{"compound": "C₁₀H₂₀CaN₂O₈S₂", "space_group": "P-1, No. 2", "method": "r²SCAN+rVV10", "elastic constant (C44) [GPa]": 22.2, "elastic constant (C55) [GPa]": 22.1, "elastic constant (C66) [GPa]": 12.8, "elastic constant (C14) [GPa]": -1.7, "elastic constant (C15) [GPa]": -7.2, "elastic constant (C16) [GPa]": -2.7}
{"compound": "Zr-Rh-Pd-Zn compound Zr₃RhPd₂Zn₃", "space_group": "P-62m, No. 189", "method": "DFT-r2SCAN", "elastic constant (C11) [GPa]": 212, "elastic constant (C12) [GPa]": 129, "elastic constant (C13) [GPa]": 122, "elastic constant (C33) [GPa]": 144, "elastic constant (C44) [GPa]": 53.3}
{"compound": "ordered Ba₀.₅Sr₀.₅S", "space_group": "P4/nmm, No. 129", "method": "r²SCAN+rVV10", "elastic constant (C11) [GPa]": 87.0, "elastic constant (C12) [GPa]": 43.9, "elastic constant (C13) [GPa]": 17.6, "elastic constant (C33) [GPa]": 114, "elastic constant (C44) [GPa]": 21.7, "elastic constant (C66) [GPa]": 47.8}
{"compound": "Bi₂S₆O₂₁", "space_group": "P-1, No. 2", "method": "DFT-r2SCAN", "elastic constant (C45) [GPa]": -6.8, "elastic constant (C46) [GPa]": -5.0, "elastic constant (C56) [GPa]": 0.7}
{"compound": "Zr₃Al₂O (zirconium aluminum oxide)", "space_group": "P4₁32, No. 213", "method": "DFT-r2SCAN", "elastic constant (C11) [GPa]": 269, "elastic constant (C12) [GPa]": 81.4, "elastic constant (C44) [GPa]": 90.6}
{"compound": "Y-Mn-Co compound Y₂MnCo₂", "space_group": "Immm, No. 71", "method": "DFT-r2SCAN", "elastic constant (C44) [GPa]": 19.5, "elastic constant (C55) [GPa]": 38.0, "elastic constant (C66) [GPa]": 40.1}
{"compound": "Lu2Si2O7", "space_group": "P21/c", "method": "DFT-r2SCAN", "elastic constant (C11) [GPa]": 215, "elastic constant (C12) [GPa]": 121, "elastic constant (C13) [GPa]": 113, "elastic constant (C22) [GPa]": 277, "elastic constant (C23) [GPa]": 95.4, "elastic constant (C33) [GPa]": 234}
{"compound": "La₂Rh₃ZnSi₄ (lanthanum rhodium zinc silicide)", "space_group": "P-4m2, No. 115", "method": "DFT-r2SCAN", "elastic constant (C11) [GPa]": 199, "elastic constant (C12) [GPa]": 92.3, "elastic constant (C13) [GPa]": 111, "elastic constant (C33) [GPa]": 191, "elastic constant (C44) [GPa]": 63.3, "elastic constant (C66) [GPa]": 20.8}
{"compound": "Y-Ir-Pt-In compound Y₂IrPtIn₄", "space_group": "Amm2, No. 38", "method": "DFT-r2SCAN", "elastic constant (C44) [GPa]": 32.5, "elastic constant (C55) [GPa]": 51.6, "elastic constant (C66) [GPa]": 77.0}
{"compound": "La₂NiSb₄ (lanthanum nickel antimonide)", "space_group": "P-4m2, No. 115", "method": "r²SCAN+rVV10", "elastic constant (C11) [GPa]": 125, "elastic constant (C12) [GPa]": 63.2, "elastic constant (C13) [GPa]": 40.9, "elastic constant (C33) [GPa]": 106, "elastic constant (C66) [GPa]": 54.5}
{"compound": "In5S5Br", "space_group": "Pmn21", "method": "DFT-r2SCAN", "elastic constant (C11) [GPa]": 81.7, "elastic constant (C12) [GPa]": 23.0, "elastic constant (C13) [GPa]": 27.3, "elastic constant (C22) [GPa]": 67.8, "elastic constant (C23) [GPa]": 27.1, "elastic constant (C33) [GPa]": 40.4}
{"compound": "La-Bi compound La₇Bi", "space_group": "Fm-3m, No. 225", "method": "DFT-r2SCAN", "elastic constant (C11) [GPa]": 51.3, "elastic constant (C12) [GPa]": 22.3, "elastic constant (C44) [GPa]": 24.2}
{"compound": "kyawthuite (BiSbO4)", "space_group": "C2/c", "method": "DFT-r2SCAN", "elastic constant (C46) [GPa]": -21.1}
{"compound": "orthorhombic NdCoO3", "space_group": "Pnma", "method": "r²SCAN+U", "elastic constant (C11) [GPa]": 284, "elastic constant (C12) [GPa]": 91.9, "elastic constant (C13) [GPa]": 168, "elastic constant (C22) [GPa]": 380, "elastic constant (C23) [GPa]": 147, "elastic constant (C33) [GPa]": 351}
{"compound": "Zr-Au-Zn compound ZrAuZn₂", "space_group": "Cmcm, No. 63", "method": "DFT-r2SCAN", "elastic constant (C44) [GPa]": 43.2, "elastic constant (C55) [GPa]": 70.9, "elastic constant (C66) [GPa]": 27.9}
{"compound": "Y-Co compound Y₁₃Co₂", "space_group": "P-1, No. 2", "method": "DFT-r2SCAN", "elastic constant (C45) [GPa]": 0.8, "elastic constant (C46) [GPa]": -2.3, "elastic constant (C56) [GPa]": 2.5}
{"compound": "La-Ir-Ga-Sn compound La₂Ir₄Ga₃Sn", "space_group": "P-4m2, No. 115", "method": "DFT-r2SCAN", "elastic constant (C11) [GPa]": 186, "elastic constant (C12) [GPa]": 114, "elastic constant (C13) [GPa]": 118, "elastic constant (C33) [GPa]": 202, "elastic constant (C44) [GPa]": 35.4, "elastic constant (C66) [GPa]": 37.4}
{"compound": "Ba-Ir-Pd-Ga compound Ba₂IrPdGa₆", "space_group": "R-3m, No. 166", "method": "DFT-r2SCAN", "elastic constant (C11) [GPa]": 132, "elastic constant (C12) [GPa]": 55.7, "elastic constant (C13) [GPa]": 49.4, "elastic constant (C33) [GPa]": 123, "elastic constant (C44) [GPa]": 45.7, "elastic constant (C14) [GPa]": -20.0}
{"compound": "C₄H₁₂Cl₄Se₂Te", "space_group": "P2₁/c, No. 14", "method": "r²SCAN+rVV10", "elastic constant (C46) [GPa]": 1.7}
{"compound": "AgIrTe₄ (silver iridium telluride)", "space_group": "P2/m, No. 10", "method": "r²SCAN+rVV10", "elastic constant (C46) [GPa]": -7.0}
{"compound": "Nb-Mo-Ir compound NbMo₄Ir₅", "space_group": "P4/mmm, No. 123", "method": "DFT-r2SCAN", "elastic constant (C11) [GPa]": 631, "elastic constant (C12) [GPa]": 98.0, "elastic constant (C13) [GPa]": 218, "elastic constant (C33) [GPa]": 547, "elastic constant (C44) [GPa]": 206, "elastic constant (C66) [GPa]": 94.9}
{"compound": "Cu3ZnV4O14", "space_group": "P1", "method": "DFT-r2SCAN", "elastic constant (C24) [GPa]": -13.6, "elastic constant (C25) [GPa]": 2.3, "elastic constant (C26) [GPa]": -21.5, "elastic constant (C34) [GPa]": -26.8, "elastic constant (C35) [GPa]": -23.7, "elastic constant (C36) [GPa]": -19.1}